DFT results

Within r2SCAN+rVV10, amorphous Ga30In29Sn29Zn12 oxide (remark: a learned potential made the glass; this method failed its lab check; its conductivities tend to be low) is found to have a κAF at 100 K of 0.457 W/m·K, a κAF at 150 K of 0.605 W/m·K, a κAF at 200 K of 0.707 W/m·K, a κAF at 250 K of 0.777 W/m·K, a κAF at 400 K of 0.885 W/m·K and a κAF at 500 K of 0.918 W/m·K.
B2CY (P4_2/mbc) was studied in r2SCAN, where its Y-4d N(EF) per eV per Y atom equals 0.24, its B-2p N(EF) per eV per B atom equals 0.069 and its C-2p N(EF) per eV per C atom equals 0.071.
Within r2SCAN, LiNbPtZn intermetallic (F-43m) is found to have a formation enthalpy of -0.53 eV/atom.
Within r2SCAN, Ti3Fe2Rh intermetallic (P4/mmm) is found to have an average atomic basin volume of titanium from Bader analysis of 9.8 Å^3, an average atomic basin volume of iron from Bader analysis of 16.6 Å^3 and an average atomic basin volume of rhodium from Bader analysis of 19.9 Å^3.
amorphous Hf0.84Al0.09Zr0.07O1.955 was studied in r2SCAN with HSE06's shift (remark: a learned potential made the glass), where its calculated Tauc gap equals 5.418 eV and its n(633 nm) equals 2.083.
Within r2SCAN, Cu3O3F (P-1) is found to have a hole effective mass mh* at 20° to the [1−11] axis of 1.3 mₑ, a hole effective mass mh* at 8° to the [1−1−1] axis of 3.7 mₑ and a hole effective mass mh* at 19° to the [11−1] axis of 5.2 mₑ.
Within r2SCAN, BaAgZnIn2 intermetallic (Imm2) is found to have a modulus of elasticity in shear of 19.2 GPa, an E-modulus of 50.6 GPa, a negative ratio of transverse to axial strain of 0.32, a mass density of 6.82 g/cm^3, a bulk modulus under hydrostatic loading of 46.3 GPa and a universal anisotropy index A^U of 0.97.
the ML MoSe2/NbS2 interface was studied in r2SCAN+rVV10, where its ideal work of separation (unrelaxed) equals 0.372 J/m^2, its monolayer–substrate separation equals 3.16 Å, its contact work function equals 6.29 eV and its shift of the vacuum level caused by the 2D overlayer equals -0.714 eV.
C18H26N2O20Yb2 (P-1) was studied in r2SCAN+rVV10, where its magnetic moment at the Yb site equals 0.95 Bohr magnetons.
Within r2SCAN, Ba2SrGa2Si2 (barium strontium gallium silicide) (Immm) is found to have a Ba-5d N(EF) per eV per Ba atom of 0.43, a Sr-4d N(EF) per eV per Sr atom of 0.37, a Ga-4s N(EF) per eV per Ga atom of 0.026, a Ga-4p N(EF) per eV per Ga atom of 0.19 and a Si-3p N(EF) per eV per Si atom of 0.12.
CaO (Pm-3m) was studied in r2SCAN, where its formation enthalpy equals -2.74 eV/atom. Experimentally, CaO (cubic, Fm-3m) has a formation enthalpy of -635.5 kJ/mol (293 K).
C_i in T2-Al2C2Mg was studied in HSE06, where its double donor level (2+/+) above Ev equals 0.59 eV, its double donor level (2+/+) below Ec equals 1.91 eV, its donor level (+/0) above Ev equals 0.96 eV, its donor level (+/0) below Ec equals 1.53 eV, its acceptor level (0/-) above Ev equals 1.46 eV and its acceptor level (0/-) below Ec equals 1.04 eV.